Computed values

## InGa$_{5}$P$_{3}$Bi$_{3}$ (space group P3m1, trigonal)
optPBE-vdW results
unit cell volume: 337.9 Å³
number of atoms in the cell: 12
volume per atom: 28.16 Å³

## MgTi$_{3}$C (space group Pm-3m, cubic)
PET-MAD-S 1.6 (machine-learned potential) results
cell volume: 76.66 Å³
number of atoms in the cell: 5
volume per atom: 15.33 Å³

## CaHfNi2Sb2 (space group I-42d)
r²SCAN results
cell volume V: 477.8 Å³
number of formula units Z: 4

## Sc$_{2}$TaFe$_{2}$ (space group Cmmm, orthorhombic)
PBEsol results
unit-cell volume: 167.0 Å³
number of formula units Z: 2